Simulation summary

Task: estimate the r²SCAN result for Sr₂Be(CN)₂ (I4/mmm, #139).
Answer: total magnetic moment 0.00 μB/formula unit

Task: estimate the r2SCAN+rVV10 result for OsReCl₆ (P3̄1m, #162).
Answer: total magnetic moment 0.00 μB/formula unit

Q: What does r²SCAN give for SrLaPd (C2/m, #12)?
A: The total magnetic moment is 0.00 μB/formula unit.

Task: estimate the HSE12 result for BaCo₂Cl₆ (P3̄1m, #162) (remark: another spin order may be lower).
Answer: total magnetic moment 6.00 μB/formula unit